First-principles data

We ran r²SCAN+rVV10 on CaSb4Te7 (P-3m1, no. 164) and found that its volume of the conventional unit cell is 394.3 Å³ and its number of atoms in the cell is 12.
When HfTaN3 (hafnium tantalum nitride) (Cmcm, no. 63) is calculated with r2SCAN meta-GGA, the unit cell volume is 220.4 Å³ and the number of atoms in the cell is 20.